K3MnO4 (I-42m, tetragonal) was studied in r²SCAN+U (remark: has imaginary modes), where its most imaginary phonon frequency equals -78 cm-1, its maximum phonon wavenumber equals 820 cm-1 and its ωLO,max at Γ equals 820 cm-1.
Within r²SCAN+rVV10, tetragonal In(101) on top of orthorhombic Pd3S(001) is found to have a minimum interfacial distance of 2.63 Å.
Within r²SCAN+rVV10, Ca5Mg3Cl16 (Cm, monoclinic) is found to have an E_hull of 34 meV atom⁻¹, a cohesive energy Ec of 4.12 eV/atom and a density ρ of 2.23 g cm⁻³.
MnCr2VTe6 (R-3) (double counting: fixed, kelvin: 600) was studied in r²SCAN+DMFT at 600 K with a fixed double counting, where its share of the density of states projected onto magnetic ions at the poorer gap edge in dynamical mean-field theory (0 if there is no gap or a wide band sets it) equals 0.00 %.
RhSi3P2 (P1, triclinic) was studied in r2SCAN meta-GGA, where its second-order elastic constant C24 equals -37.5 GPa, its second-order elastic constant C25 equals -22.5 GPa, its second-order elastic constant C26 equals 14.3 GPa, its second-order elastic constant C34 equals 10.2 GPa, its second-order elastic constant C35 equals 12.1 GPa and its second-order elastic constant C36 equals -9.7 GPa.
Within r2SCAN meta-GGA, antiperovskite Fe3SnC is found to have a net magnetization of 0.00 μB/atom.
La3AuC (C2/m, monoclinic) was studied in r2SCAN meta-GGA, where its mean energy of the filled carbon 2p states measured from the Fermi level equals -1.76 eV.
Within r²SCAN+D3(BJ), YPd2Al (P63/mmc, hexagonal) (biaxially strained by +1% in the (0001) plane) is found to have an electronic density of states near the Fermi level (within about 0.2 eV) of 0.540 states/eV per atom, a strain energy of 2.122 meV atom⁻¹ and an average in-plane stress (tensile positive) of 1.949 GPa.
Within HSE06 hybrid DFT, HfTi3N2 (C2/m, monoclinic) is found to have a calculated E_gap of 0.00 eV.
SrNb2O4 (Pbcm, orthorhombic) was studied in HSE06 hybrid DFT, where its E_f equals -2.75 eV/atom.
Y3Sc3RuBi2 (P-62m) was studied in r²SCAN+rVV10, where its net spin moment with SOC equals 0.57 μB per formula unit.
Within r²SCAN+U+rVV10, NaCu2HfCl8 (P-1, triclinic) is found to have an average Bader charge of Na of 0.87 e, an average Bader charge of Cu of 0.83 e, an average Bader charge of Hf of 2.50 e and an average Bader charge of Cl of -0.63 e.
Ca3MgS4 (P4/mmm, tetragonal) was studied in r2SCAN meta-GGA, where its S 3p electron count per atom (filled states) equals 5.4 and its mean energy of the filled sulfur 3p states measured from the valence band edge equals -1.56 eV.
Within r²SCAN with HSE06 band edges, V_N in ZnCN2 (I-42d, tetragonal) is found to have a number of singly occupied orbitals in the +1 charge state of 0.00, a number of singly occupied orbitals in the 0 charge state of 1, a number of singly occupied orbitals in the -1 charge state of 0.00 and a number of singly occupied orbitals in the -2 charge state of 1.
Within r²SCAN+rVV10, for the best-conducting or the mean polarisation, TbAl2Ge2 (P-3m1, trigonal) (remark: above a zero of ε1 at 1.39 eV that is too damped to count) is found to have a lowest plasmon energy (best-conducting or mean polarization) of 15.51 eV.
Within HSE06 hybrid DFT, CsPbO6I (P312) (remark: without LO-TO splitting) is found to have a top zone-centre optical mode of 702 cm-1.
Ta2Pd9Al (P4/mmm) was studied in r2SCAN meta-GGA, where its E_f equals -0.50 eV/atom.
Zr6CrAl2 (P-62m, hexagonal) was studied in r2SCAN meta-GGA, where its logarithmic volume derivative of the magnetic moment equals 2.90 and its incompressibility K equals 91.3 GPa.
Zn2V3O8 (C2/m) (at 300 K) was studied in r²SCAN+U, where its median free path ℓ of the phonons that carry heat equals 37 nm, its median group velocity vg of the heat carriers equals 3.7 km s⁻¹ and its median relaxation time τ of the heat carriers equals 8.1 ps.
Hf2TlC (P63/mmc) was studied in PBEsol with spin–orbit coupling, where its (1/ρ)(dρ/dT) at 300 K equals 0.38 % per K, its volume resistivity at 77 K equals 2.0 micro-ohm cm, its electrical resistivity ρ at 300 K of a 8 nm wire oriented along the most favourable of the three axes equals 19 micro-ohm cm, its current-weighted MFP at 300 K equals 18 nm, its τ_Drude (300 K) equals 26 fs and its Wiedemann–Franz electronic thermal conductivity at 300 K equals 59 W/mK.
V_Ti in rutile TiO2 (P42/mnm, tetragonal) was studied in r2SCAN meta-GGA (remark: sensitive to the host's soft mode; the host may rearrange around v_Ti(0)), where its metastable acceptor ionization energy (0/-) equals 0.64 eV.
Within HISS, BaNi2Si (R3m, rhombohedral) (remark: doubtful) is found to have a Fermi velocity averaged over the Fermi surface of 4.789 10⁵ m/s.
the ErSF(001) surface (P4/nmm, tetragonal) (top layer S, then Er) was studied in r2SCAN meta-GGA, where its surface energy per unit area equals 0.51 J/m2.
CoPtSe4 (C2/m, monoclinic) was studied in r2SCAN meta-GGA (remark: doubtful: it includes the strain energy of another functional's geometry), where its relative energy vs. P2/m ordering equals -0.734 meV atom⁻¹.